NiPt3O8 [R-3m] | r2SCAN+rVV10 | energy above hull 84 meV/atom | cohesive energy 4.50 eV/atom | density 9.43 g/cm³ | formation energy with spin-orbit coupling -0.676 eV/atom
Si4C3Ge [P-43m, No. 215], at 16 GPa | HSE12 | calculated band gap 0.00 eV
YRh2B2 [Fddd, No. 70] | DFT (r2SCAN) | unscreened plasma energy of free electrons 3.89 eV | least unscreened plasma energy over polarisations 3.05 eV | lowest plasmon 12.45 eV | sunlight absorbed by an opaque piece 50 % | daylight through a 10 nm film 31 % | width of hyperbolic range 0.00 eV
Co2IrPd [P4/mmm, No. 123] | DFT (r2SCAN) | site moments (Co) 2.22 μB | site moments (Ir) 0.83 μB | site moments (Pd) 0.37 μB
LaPdGa2Si [I4mm, No. 107] | DFT-PBEsol | resistivity at 300 K 23.5 μΩ cm
MgV3N [Pm-3m] | HISS+SOC (remark: doubtful: the cells may be in different spin or electronic states, so their differences needn't come from the stated change) | density of states within about 0.2 eV of the Fermi level 0.514 states/eV per atom
monolayer arsenene on TaN(100) | r2SCAN+rVV10 with HSE06 band edges (remark: this method failed a lab check: a barrier's change between two contacts, against spectra) | electron barrier 0.542 eV | hole barrier 1.563 eV
Y2Mo3O12 [Pba2], interstitial O, in the growth that favours it most | r2SCAN with HSE06 band edges | formation energy with Fermi level in mid gap 2.48 eV
TiGa3 (001) [I4/mmm] contact on Bi2TeO5 (100) [Aem2] | r2SCAN+rVV10 with HSE06 band edges (remark: this method failed a lab check: a barrier's change between two metals on one substrate) | electron barrier 0.380 eV | hole barrier 2.71 eV
BaP2TeO8 [C2/m] | hybrid DFT (HSE06) | calculated band gap 4.20 eV
Ta4FeP [P4/mcc, No. 124], Zn substitutional on Fe, 1 in 4 | MS-PBEl (remark: doubtful: it includes the strain energy of another functional's geometry) | substitution energy 0.52 eV
P42/nmc HgI2(001) on P63mc BeO(10-10) | r2SCAN+rVV10 | work of separation 0.324 J/m² | shortest distance across 3.02 Å | interface dipole -0.490 eV
Sc5RuAu4 (110) [P4/mmm, No. 123], 9.3 Å film | DFT-PBEsol | work function 3.76 eV
PbHfS3 [R3c, No. 161] | DFT (r2SCAN) | net moment 0.00 μB per atom
BaCa2AgF8 [P-1, No. 2] | DFT (r2SCAN) | field gradient Vzz (Ag) -14.5 ×10²¹ V/m² | field gradient's asymmetry (Ag) 0.59 | field gradient Vzz (Ba) -8.19 ×10²¹ V/m² | field gradient's asymmetry (Ba) 0.29 | quadrupole coupling size (Ba) 46.8 MHz | highest NQR line (Ba) 23.7 MHz
Ag2Hf(BO3)2 [C2/m, No. 12] | DFT (r2SCAN) | mean Bader basin volume (Ag) 17.8 Å³ | mean Bader basin volume (Hf) 9.7 Å³ | mean Bader basin volume (B) 1.5 Å³ | mean Bader basin volume (O) 13.5 Å³
GaAl2N3 [Cc, No. 9] | DFT (r2SCAN) | largest longitudinal e 0.53 C/m² | largest longitudinal d 1.5 pC/N | largest shear d 2.5 pC/N | size of hydrostatic d 0.0 pC/N | largest longitudinal g 18.9 mV m/N | largest thickness coupling k2 0.8 %
P63/mmc MoS2(0001) on Fm-3m PbS(111) | r2SCAN+rVV10 with HSE06 band edges | valence offset (film less substrate) -1.16 eV
YPt2Au [I4/mmm, No. 139] | DFT (r2SCAN) | electrons per atom (filled shells, Y 4d) 2.2 | band centre from the Fermi level (filled shells, Y 4d) -3.30 eV | electrons per atom (filled shells, Pt 5d) 9.1 | band centre from the Fermi level (filled shells, Pt 5d) -2.77 eV | electrons per atom (filled shells, Au 5d) 9.6 | band centre from the Fermi level (filled shells, Au 5d) -4.73 eV
BaAuIn3 [I4mm, No. 107] | DFT-PBEsol | lowest optical phonon at the zone centre (negative if imaginary) 44.10 cm⁻¹
YFe10Ge2 [I4/mmm, No. 139] | DFT (r2SCAN) | density 7.45 g/cm³ | energy above competing phases 52 meV/atom | cohesive energy 4.64 eV/atom | states at Fermi level 0.66 per eV per atom
aragonite (CaCO3) | r2SCANh | calculated band gap 5.92 eV
Mn3Fe(PO4)6 [R3, No. 146] | r2SCAN+U | plasma frequency 0.51 eV | rms Fermi velocity 0.52 ×10⁵ m/s | resistivity times mean free path 107 ×10⁻¹⁶ Ω m² | lowest plasma frequency 0.44 eV | highest plasma frequency 0.63 eV | resistivity times mean free path along best axis 74.8 ×10⁻¹⁶ Ω m²
MnFePt2 [P4/mmm] | r2SCAN with spin–orbit coupling | spin magnetisation 0.75 T
RuRh4Ga5 [P4/mmm, No. 123] | DFT (r2SCAN) | electrons per atom (filled shells, Ru 4d) 7.5 | band centre from the Fermi level (filled shells, Ru 4d) -2.24 eV | electrons per atom (filled shells, Rh 4d) 8.4 | band centre from the Fermi level (filled shells, Rh 4d) -3.08 eV | electrons per atom (filled shells, Ga 4s) 1.0 | band centre from the Fermi level (filled shells, Ga 4s) -8.05 eV
CsDyZnS3 [Cmcm, No. 63] | r2SCAN+rVV10 | nearest neighbours (Zn–S) 2.30 Å | nearest neighbours (Dy–S) 2.74 Å | nearest neighbours (Cs–S) 3.50 Å
LaCoSiP [P4/nmm, No. 129] | DFT-PBEsol | volume 18.2 Å³ per atom
As4SeS2 [R-3m] | DFT (LDA) (remark: doubtful: it includes the strain energy of another functional's geometry) | energy of formation -0.10 eV per atom
Pnma LaGaO3(001) on Fd-3m Si(100), fit 4 | r2SCAN+rVV10 with HSE06 band edges | valence offset (film less substrate) -3.82 eV | conduction offset (film less substrate) 0.570 eV
La2ZrO5 [Pnma, No. 62], neutral vacant La site, La-rich | DFT (r2SCAN) | defect formation energy 12.21 eV
Ba6P3O [Cmc21, No. 36], at 300 K | r2SCAN+rVV10 | median free path (heat carriers) 29 nm | median speed (heat carriers) 1.5 km/s | median lifetime (heat carriers) 14 ps
Ba2Zn2Sb3 [C2/m, No. 12] | r2SCAN+rVV10 | states at the Fermi level 0.022 per eV per atom